{"formula": "reidite (ZrSiO₄)", "case": "Mn_{Zr} center", "xc": "r2SCAN with HSE06 band edges", "no-phonon line energy for electron trapping by the defect in charge state -1 [eV]": 3.30, "reorganisation energy λ for electron capture by a centre of charge -1 [eV]": 1.31, "mean phonon energy ħω for electron capture at q = -1 [meV]": 70, "S (Huang–Rhys, lower bound) for e⁻ capture at q = -1": 18.8, "classical electron capture barrier ΔEb (initial charge -1) [eV]": 0.75, "emission peak energy for radiative electron capture in charge state -1 [eV]": 1.99}
{"formula": "double perovskite Ba₂TmNbO₆", "case": "Ti_{Nb} center", "xc": "r2SCAN with HSE06 band edges", "no-phonon line energy for electron trapping by the defect in charge state 0 [eV]": 3.57, "reorganisation energy λ for electron capture by a centre of charge 0 [eV]": 1.19, "mean phonon energy ħω for electron capture at q = 0 [meV]": 54, "S (Huang–Rhys, lower bound) for e⁻ capture at q = 0": 22.1, "classical electron capture barrier ΔEb (initial charge 0) [eV]": 1.20, "emission peak energy for radiative electron capture in charge state 0 [eV]": 2.38}
{"formula": "stibnite Sb₂S₃", "sg": "Pnma, No. 62", "case": "O_{S} center, multiplicity 4, Wyckoff letter c, fractional position 0.2, 0.25, 0.31", "xc": "r2SCAN+rVV10 with HSE06 band edges", "zero-phonon line for hole capture in charge state -2 [eV]": 1.17, "mean phonon energy ħω for hole capture at q = -2 [meV]": 16}
{"formula": "chalcopyrite CuAlSe2", "sg": "I-42d", "case": "interstitial Al", "xc": "r2SCAN with HSE06 band edges", "zero-phonon line for hole capture in charge state -1 [eV]": 1.57, "Franck-Condon shift dFC for capture of a hole by a center of charge -1 [eV]": 0.40, "mean phonon energy ħω for hole capture at q = -1 [meV]": 23, "lower bound on the HR factor for hole capture at charge -1": 17.7, "classical activation energy for non-radiative capture of a hole by the defect with charge -1 [eV]": 0.85, "peak photon energy emitted if hole capture by the -1 charge state is radiative [eV]": 1.17}
{"formula": "Ag₂(NO₃)Br", "sg": "Pnma, No. 62", "case": "Vac_{Ag} center, multiplicity 4, Wyckoff letter c, fractional position 0.26, 0.25, 0.97", "xc": "r2SCAN with HSE06 band edges", "remark": "further charges may be stable; By its imaginary polar vibration the perfect crystal would distort at 0 K, and these numbers are for the undistorted form", "no-phonon line energy for electron trapping by the defect in charge state 0 [eV]": 2.15, "reorganisation energy λ for electron capture by a centre of charge 0 [eV]": 0.83, "mean phonon energy ħω for electron capture at q = 0 [meV]": 50, "classical electron capture barrier ΔEb (initial charge 0) [eV]": 0.53, "emission peak energy for radiative electron capture in charge state 0 [eV]": 1.32, "emission linewidth at room temperature for electron capture by the 0 charge state [eV]": 0.55}
{"formula": "spodumene (LiAlSi₂O₆)", "case": "Ni_{Li} center", "xc": "r2SCAN with HSE06 band edges", "remark": "further charges may be stable", "zero-phonon line for hole capture in charge state 0 [eV]": 4.56, "Franck-Condon shift dFC for capture of a hole by a center of charge 0 [eV]": 1.28, "mean phonon energy ħω for hole capture at q = 0 [meV]": 69, "lower bound on the HR factor for hole capture at charge 0": 18.6, "classical activation energy for non-radiative capture of a hole by the defect with charge 0 [eV]": 2.09, "peak photon energy emitted if hole capture by the 0 charge state is radiative [eV]": 3.27}
{"formula": "Hf₃GeO₈", "sg": "I-42m, No. 121", "case": "Oᵢ center", "xc": "r2SCAN with HSE06 band edges", "no-phonon line energy for electron trapping by the defect in charge state 0 [eV]": 3.59, "classical electron capture barrier ΔEb (initial charge 0) [eV]": 0.00}
{"formula": "MgMoO4·H2O", "sg": "P-1", "case": "Ce on Mg's site", "xc": "r2SCAN with HSE06 band edges", "remark": "further charges may be stable", "no-phonon line energy for electron trapping by the defect in charge state +2 [eV]": 3.33, "reorganisation energy λ for electron capture by a centre of charge +2 [eV]": 0.89, "mean phonon energy ħω for electron capture at q = +2 [meV]": 85, "S (Huang–Rhys, lower bound) for e⁻ capture at q = +2": 10.5, "emission peak energy for radiative electron capture in charge state +2 [eV]": 2.44}
{"formula": "alpha-NaFeO2-type SrHfN2", "sg": "R-3m", "case": "N vacancy", "xc": "r2SCAN with HSE06 band edges", "remark": "further charges may be stable", "no-phonon line energy for electron trapping by the defect in charge state +3 [eV]": 0.63, "reorganisation energy λ for electron capture by a centre of charge +3 [eV]": 0.51, "mean phonon energy ħω for electron capture at q = +3 [meV]": 44, "S (Huang–Rhys, lower bound) for e⁻ capture at q = +3": 11.4, "classical electron capture barrier ΔEb (initial charge +3) [eV]": 0.01}
{"formula": "fergusonite YTaO₄", "sg": "C2/c, No. 15", "case": "Ti_{Ta} center", "xc": "r2SCAN with HSE06 band edges", "remark": "further charges may be stable", "no-phonon line energy for electron trapping by the defect in charge state 0 [eV]": 4.59, "reorganisation energy λ for electron capture by a centre of charge 0 [eV]": 1.24, "mean phonon energy ħω for electron capture at q = 0 [meV]": 54, "S (Huang–Rhys, lower bound) for e⁻ capture at q = 0": 23.0, "classical electron capture barrier ΔEb (initial charge 0) [eV]": 2.26, "emission peak energy for radiative electron capture in charge state 0 [eV]": 3.35}
{"formula": "monoclinic HfO2", "sg": "P21/c", "case": "La on Hf's site", "xc": "r2SCAN with HSE06 band edges", "no-phonon line energy for electron trapping by the defect in charge state 0 [eV]": 4.90, "reorganisation energy λ for electron capture by a centre of charge 0 [eV]": 1.24, "mean phonon energy ħω for electron capture at q = 0 [meV]": 54, "S (Huang–Rhys, lower bound) for e⁻ capture at q = 0": 22.7, "classical electron capture barrier ΔEb (initial charge 0) [eV]": 2.71, "emission peak energy for radiative electron capture in charge state 0 [eV]": 3.66}
{"formula": "ThNBr", "sg": "P4/nmm, No. 129", "case": "Vac_{Br} center", "xc": "r2SCAN+rVV10 with HSE06 band edges", "remark": "further charges may be stable", "zero-phonon line for hole capture in charge state 0 [eV]": 2.76, "Franck-Condon shift dFC for capture of a hole by a center of charge 0 [eV]": 0.52, "mean phonon energy ħω for hole capture at q = 0 [meV]": 42, "lower bound on the HR factor for hole capture at charge 0": 12.3, "classical activation energy for non-radiative capture of a hole by the defect with charge 0 [eV]": 2.41, "peak photon energy emitted if hole capture by the 0 charge state is radiative [eV]": 2.24}
{"formula": "Rb₂Cd(SeO₃)₂", "sg": "R-3m, No. 166", "case": "Vac_{O} center", "xc": "r2SCAN with HSE06 band edges", "no-phonon line energy for electron trapping by the defect in charge state +1 [eV]": 3.16, "reorganisation energy λ for electron capture by a centre of charge +1 [eV]": 0.93, "mean phonon energy ħω for electron capture at q = +1 [meV]": 67, "classical electron capture barrier ΔEb (initial charge +1) [eV]": 1.34, "emission peak energy for radiative electron capture in charge state +1 [eV]": 2.23, "emission linewidth at room temperature for electron capture by the +1 charge state [eV]": 0.63}
{"formula": "PdSe2O5", "sg": "C2/c", "case": "F on O's site, site 8f at 0.13 0.23 0.13", "xc": "r2SCAN+rVV10 with HSE06 band edges", "zero-phonon line for hole capture in charge state 0 [eV]": 1.64}
{"formula": "WZ AlAs", "case": "Si_{Al} center", "xc": "r2SCAN with HSE06 band edges", "zero-phonon line for hole capture in charge state 0 [eV]": 2.04, "Franck-Condon shift dFC for capture of a hole by a center of charge 0 [eV]": 0.15, "mean phonon energy ħω for hole capture at q = 0 [meV]": 33, "lower bound on the HR factor for hole capture at charge 0": 4.6, "classical activation energy for non-radiative capture of a hole by the defect with charge 0 [eV]": 5.83, "peak photon energy emitted if hole capture by the 0 charge state is radiative [eV]": 1.89}
{"formula": "Mg2SiO4", "sg": "Cmc21", "case": "Si on Mg's site, site 4a at 0 0.36 0.17", "xc": "r2SCAN with HSE06 band edges", "remark": "further charges may be stable", "zero-phonon line for hole capture in charge state 0 [eV]": 4.87, "Franck-Condon shift dFC for capture of a hole by a center of charge 0 [eV]": 2.11, "mean phonon energy ħω for hole capture at q = 0 [meV]": 66, "lower bound on the HR factor for hole capture at charge 0": 32.1, "peak photon energy emitted if hole capture by the 0 charge state is radiative [eV]": 2.76}
{"formula": "BaSc₂Si₃O₁₀", "sg": "P2₁/m, No. 11", "case": "Mg_{Sc} center", "xc": "r2SCAN with HSE06 band edges", "no-phonon line energy for electron trapping by the defect in charge state 0 [eV]": 5.61, "reorganisation energy λ for electron capture by a centre of charge 0 [eV]": 1.09, "mean phonon energy ħω for electron capture at q = 0 [meV]": 75, "S (Huang–Rhys, lower bound) for e⁻ capture at q = 0": 14.5, "classical electron capture barrier ΔEb (initial charge 0) [eV]": 4.72, "emission peak energy for radiative electron capture in charge state 0 [eV]": 4.53}
{"formula": "rutile TiO₂", "sg": "P4₂/mnm, No. 136", "case": "Cl_{O} center", "xc": "HSE06 hybrid DFT", "remark": "further charges may be stable", "zero-phonon line for hole capture in charge state 0 [eV]": 3.15, "Franck-Condon shift dFC for capture of a hole by a center of charge 0 [eV]": 0.80, "mean phonon energy ħω for hole capture at q = 0 [meV]": 82, "lower bound on the HR factor for hole capture at charge 0": 9.8, "classical activation energy for non-radiative capture of a hole by the defect with charge 0 [eV]": 1.73, "peak photon energy emitted if hole capture by the 0 charge state is radiative [eV]": 2.35}
{"formula": "AgSO₃F", "sg": "P2₁, No. 4", "case": "Fᵢ center", "xc": "r2SCAN with HSE06 band edges", "remark": "further charges may be stable", "no-phonon line energy for electron trapping by the defect in charge state 0 [eV]": 2.25, "reorganisation energy λ for electron capture by a centre of charge 0 [eV]": 1.33, "mean phonon energy ħω for electron capture at q = 0 [meV]": 57, "classical electron capture barrier ΔEb (initial charge 0) [eV]": 0.16, "emission peak energy for radiative electron capture in charge state 0 [eV]": 0.92, "emission linewidth at room temperature for electron capture by the 0 charge state [eV]": 0.72}
{"formula": "cristobalite-type BPO₄", "sg": "I-4, No. 82", "case": "Vac_{O} center", "xc": "r2SCAN with HSE06 band edges", "remark": "further charges may be stable", "no-phonon line energy for electron trapping by the defect in charge state +1 [eV]": 6.69, "reorganisation energy λ for electron capture by a centre of charge +1 [eV]": 2.64, "mean phonon energy ħω for electron capture at q = +1 [meV]": 84, "S (Huang–Rhys, lower bound) for e⁻ capture at q = +1": 31.4, "classical electron capture barrier ΔEb (initial charge +1) [eV]": 1.55, "emission peak energy for radiative electron capture in charge state +1 [eV]": 4.05}
{"formula": "SiSeS", "sg": "Cmmm, No. 65", "case": "N_{Se} center", "xc": "r2SCAN+rVV10 with HSE06 band edges", "remark": "further charges may be stable", "no-phonon line energy for electron trapping by the defect in charge state 0 [eV]": 2.01, "reorganisation energy λ for electron capture by a centre of charge 0 [eV]": 0.42, "mean phonon energy ħω for electron capture at q = 0 [meV]": 46, "S (Huang–Rhys, lower bound) for e⁻ capture at q = 0": 9.1, "classical electron capture barrier ΔEb (initial charge 0) [eV]": 1.50, "emission peak energy for radiative electron capture in charge state 0 [eV]": 1.59}
{"formula": "La₂Pd₂O₅", "sg": "P4₂/m, No. 84", "case": "Cl_{O} center, on the crystallographic 8k site with (x, y, z) = (0.2, 0.59, 0.24)", "xc": "r2SCAN with HSE06 band edges", "zero-phonon line for hole capture in charge state 0 [eV]": 2.12, "mean phonon energy ħω for hole capture at q = 0 [meV]": 43}
{"formula": "PKU-5 (Al4B6O15)", "case": "Al on B's site, site 9b at 0.2 0.14 0.66", "xc": "r2SCAN with HSE06 band edges", "remark": "further charges may be stable", "zero-phonon line for hole capture in charge state -2 [eV]": 5.86, "Franck-Condon shift dFC for capture of a hole by a center of charge -2 [eV]": 1.77, "mean phonon energy ħω for hole capture at q = -2 [meV]": 102, "lower bound on the HR factor for hole capture at charge -2": 17.4, "classical activation energy for non-radiative capture of a hole by the defect with charge -2 [eV]": 2.38, "peak photon energy emitted if hole capture by the -2 charge state is radiative [eV]": 4.10}
{"formula": "LiSi₂N₃", "sg": "Cmc2₁, No. 36", "case": "Al_{Si} center", "xc": "r2SCAN with HSE06 band edges", "remark": "further charges may be stable", "no-phonon line energy for electron trapping by the defect in charge state 0 [eV]": 5.21, "reorganisation energy λ for electron capture by a centre of charge 0 [eV]": 1.00, "mean phonon energy ħω for electron capture at q = 0 [meV]": 79, "S (Huang–Rhys, lower bound) for e⁻ capture at q = 0": 12.7, "classical electron capture barrier ΔEb (initial charge 0) [eV]": 4.45, "emission peak energy for radiative electron capture in charge state 0 [eV]": 4.21}
{"formula": "Zn4Se3S", "sg": "R3m", "case": "S vacancy", "xc": "r2SCAN with HSE06 band edges", "remark": "further charges may be stable", "no-phonon line energy for electron trapping by the defect in charge state +1 [eV]": 1.63, "reorganisation energy λ for electron capture by a centre of charge +1 [eV]": 1.24, "mean phonon energy ħω for electron capture at q = +1 [meV]": 12, "S (Huang–Rhys, lower bound) for e⁻ capture at q = +1": 103.6, "classical electron capture barrier ΔEb (initial charge +1) [eV]": 0.03}
{"formula": "Ba₃W₂O₉", "sg": "R-3c, No. 167", "case": "Pm_{Ba} center", "xc": "r2SCAN with HSE06 band edges", "zero-phonon line for hole capture in charge state 0 [eV]": 3.81, "Franck-Condon shift dFC for capture of a hole by a center of charge 0 [eV]": 0.97, "mean phonon energy ħω for hole capture at q = 0 [meV]": 75, "lower bound on the HR factor for hole capture at charge 0": 12.9, "classical activation energy for non-radiative capture of a hole by the defect with charge 0 [eV]": 2.09, "peak photon energy emitted if hole capture by the 0 charge state is radiative [eV]": 2.84}
{"formula": "ordered Ba₀.₅Ca₀.₅O", "sg": "Pnma, No. 62", "case": "Mn_{Ca} center", "xc": "r2SCAN with HSE06 band edges", "zero-phonon line for hole capture in charge state 0 [eV]": 2.31}
{"formula": "chalcopyrite CuBSe₂", "sg": "I-42d, No. 122", "case": "Vac_{Se} center", "xc": "r2SCAN with HSE06 band edges", "remark": "further charges may be stable", "no-phonon line energy for electron trapping by the defect in charge state 0 [eV]": 1.34, "reorganisation energy λ for electron capture by a centre of charge 0 [eV]": 0.17, "mean phonon energy ħω for electron capture at q = 0 [meV]": 46, "S (Huang–Rhys, lower bound) for e⁻ capture at q = 0": 3.7, "classical electron capture barrier ΔEb (initial charge 0) [eV]": 2.03, "emission peak energy for radiative electron capture in charge state 0 [eV]": 1.17}
{"formula": "Cu₂GaAlTe₄", "sg": "I-4, No. 82", "case": "Co_{Cu} center, multiplicity 2, Wyckoff letter c, fractional position 0, 0.5, 0.25", "xc": "r2SCAN+rVV10 with HSE06 band edges", "no-phonon line energy for electron trapping by the defect in charge state +1 [eV]": 1.10, "reorganisation energy λ for electron capture by a centre of charge +1 [eV]": 0.14, "mean phonon energy ħω for electron capture at q = +1 [meV]": 20, "S (Huang–Rhys, lower bound) for e⁻ capture at q = +1": 7.1, "classical electron capture barrier ΔEb (initial charge +1) [eV]": 1.67, "emission peak energy for radiative electron capture in charge state +1 [eV]": 0.96}
{"formula": "SiP₂O₇", "sg": "P6₃/m, No. 176", "case": "Nb_{Si} center", "xc": "r2SCAN with HSE06 band edges", "remark": "further charges may be stable", "no-phonon line energy for electron trapping by the defect in charge state +1 [eV]": 4.25, "reorganisation energy λ for electron capture by a centre of charge +1 [eV]": 1.02, "mean phonon energy ħω for electron capture at q = +1 [meV]": 117, "S (Huang–Rhys, lower bound) for e⁻ capture at q = +1": 8.8, "classical electron capture barrier ΔEb (initial charge +1) [eV]": 2.54, "emission peak energy for radiative electron capture in charge state +1 [eV]": 3.23}
{"formula": "AgSnO(PO4)", "sg": "C2/c", "case": "interstitial O", "xc": "r2SCAN with HSE06 band edges", "remark": "further charges may be stable", "zero-phonon line for hole capture in charge state -2 [eV]": 2.16, "Franck-Condon shift dFC for capture of a hole by a center of charge -2 [eV]": 0.91, "mean phonon energy ħω for hole capture at q = -2 [meV]": 25, "lower bound on the HR factor for hole capture at charge -2": 36.3, "classical activation energy for non-radiative capture of a hole by the defect with charge -2 [eV]": 0.43, "peak photon energy emitted if hole capture by the -2 charge state is radiative [eV]": 1.25}
{"formula": "α-Si₃N₄", "case": "B_{Si} center, multiplicity 6, Wyckoff letter c, fractional position 0.09, 0.83, 0.29", "xc": "HSE06 hybrid DFT", "remark": "further charges may be stable", "no-phonon line energy for electron trapping by the defect in charge state 0 [eV]": 5.22, "reorganisation energy λ for electron capture by a centre of charge 0 [eV]": 0.83, "mean phonon energy ħω for electron capture at q = 0 [meV]": 93, "S (Huang–Rhys, lower bound) for e⁻ capture at q = 0": 9.0, "classical electron capture barrier ΔEb (initial charge 0) [eV]": 5.76, "emission peak energy for radiative electron capture in charge state 0 [eV]": 4.39}